compound, symmetry, method, result
orthorhombic Cd₆STe₅, "C222, No. 21", Stillinger-Weber (force field), volume of the unit cell 775.5 Å³; number of atoms in the cell 24; volume per atom 32.31 Å³
tetragonal PdCoGaAl, "P4mm, No. 99", PET-OMat-S (machine-learned potential), cell volume V (Z = 1) 53.37 Å³
monoclinic Zr₄In₅Al₂, "P2/m, No. 10", r2SCAN, volume of the conventional unit cell 233.0 Å³; number of formula units Z 1; volume per atom 21.18 Å³
trigonal ordered AlP₀.₅Sb₀.₅, "P3m1, No. 156", PET-OMat-S (machine-learned potential), volume of the conventional unit cell 101.1 Å³; number of atoms in the cell 4